r2SCAN gives tetragonal Ca₄SiP (I4₁/amd) a daylight through a 10 nm film of 58 %, a width of hyperbolic range of 0.00 eV and a mean interband ε2 from 800 to 2500 nm of 0.53.
r²SCAN+rVV10 predicts that monoclinic AsIF₃ (Pc) has a daylight through a 10 nm film of 87 %, a width of hyperbolic range of 1.54 eV and a mean interband ε2 from 800 to 2500 nm of 0.07.
r2SCAN predicts that Y3SeS2 (Immm) has a daylight through a 10 nm film of 76 %, a width of hyperbolic range of 0.00 eV and a mean interband ε2 from 800 to 2500 nm of 16.
r2SCAN gives tetragonal Ba₂SrAu₂ (P4/mbm) a daylight through a 10 nm film of 51 %, a width of hyperbolic range of 0.00 eV and a mean interband ε2 from 800 to 2500 nm of 35.
r²SCAN+rVV10 predicts that Na2PdCl5 (Cmcm) has a daylight through a 10 nm film of 81 %, a width of hyperbolic range of 1.91 eV and a mean interband ε2 from 800 to 2500 nm of 0.21.
r2SCAN predicts that Ca2NiIn3 (Pmm2) has a daylight through a 10 nm film of 29 %, a width of hyperbolic range of 0.00 eV and a mean interband ε2 from 800 to 2500 nm of 26.
r²SCAN+rVV10 gives tetragonal Ca₂BiSb₂ (P4/mbm) a daylight through a 10 nm film of 29 %, a width of hyperbolic range of 0.00 eV and a mean interband ε2 from 800 to 2500 nm of 31.
r2SCAN predicts that orthorhombic Sr₂NiAu (Amm2) has a daylight through a 10 nm film of 33 %, a width of hyperbolic range of 0.00 eV and a mean interband ε2 from 800 to 2500 nm of 20.
r2SCAN gives LaRuPO (P4/nmm) a daylight through a 10 nm film of 35 %, a width of hyperbolic range of 0.42 eV and a mean interband ε2 from 800 to 2500 nm of 2.3.
r2SCAN gives monoclinic Sr₂Ag (C2/m) a daylight through a 10 nm film of 55 %, a width of hyperbolic range of 0.00 eV and a mean interband ε2 from 800 to 2500 nm of 30.
r2SCAN gives monoclinic La₆RhPt₅ (C2/m) a daylight through a 10 nm film of 36 %, a width of hyperbolic range of 0.00 eV and a mean interband ε2 from 800 to 2500 nm of 8.2.
r2SCAN predicts that MgZr3N4 (I4/mmm) has a daylight through a 10 nm film of 68 %, a width of hyperbolic range of 0.42 eV and a mean interband ε2 from 800 to 2500 nm of 2.0.